First-principles data

Q: What does r2SCAN give for Al7BN8 [Cm]?
A: The barrier height for polarisation switching, upper bound is 310 meV/atom, the upper bound on the theoretical polarization switching field is 156 MV/cm and the energy difference ΔE (non-polar reference minus polar structure) is 310 meV/atom.